Computed values

Q: What does EAM (force field) give for Al₅CuMoW (space group P4/mmm, No. 123)?
A: The bulk modulus B is 97 GPa.